Simulation summary

Cu2MgSiSe4 [I-42m] was studied in PBEsol, with faces that a learned potential relaxed and DFT didn't, where its formation energy of a 5 nm particle, from slabs that a learned potential relaxed and DFT didn't equals -0.416 eV per atom.